Computed values

compound	symmetry	functional	Frohlich binding (hole) [meV]	Frohlich binding (electron) [meV]
Cd4Te3Se	P-43m	r2SCAN	17	7
BaSr2PbF8	I4/mmm	r2SCAN	549	326